Calculated properties

CsBiO2 [C2/c] | r2SCAN | unit-cell volume: 393.1 Å³ | number of atoms in the cell: 16
alpha-FeP4 [P21/c] | PBEsol | unit-cell volume: 421.5 Å³ | number of formula units Z: 6
InAl3As2P2 [Pmm2] | LDA | unit-cell volume: 177.9 Å³ | number of atoms in the cell: 8 | volume per atom: 22.24 Å³
MoRu2Al [Fm-3m] | PET-OMat-S (machine-learned potential) | unit-cell volume: 228.0 Å³ | number of atoms in the cell: 16
Zn4Te3S [P-43m] | r2SCAN | unit-cell volume: 209.1 Å³ | number of atoms in the cell: 8
KNa2TlBr4 [Imma] | r2SCAN+rVV10 | unit-cell volume (Z = 4): 973.8 Å³ | volume per atom: 30.43 Å³
CsRbLi2Se2 [P4mm] | SG4 | unit-cell volume: 163.2 Å³ | number of atoms in the cell: 6 | volume per atom: 27.20 Å³
3R-Nb2CS2 | r2SCAN+D3(BJ) | unit-cell volume (hexagonal axes): 236.7 Å³ | number of atoms in the cell: 15 | volume per atom: 15.78 Å³
VRuAg2 [P4/nmm] | PBEsol | unit-cell volume: 120.1 Å³ | number of formula units Z: 2
CdHg3S4 [R3m] | Stillinger-Weber (force field) | unit-cell volume (hexagonal axes): 601.4 Å³ | number of formula units Z: 3
Hf3SSeTe4 [P3m1] | rev-vdW-DF2 | unit-cell volume (9 atoms): 249.3 Å³
rock-salt SrSe [Fm-3m] | PBE | unit-cell volume (8 atoms): 249.4 Å³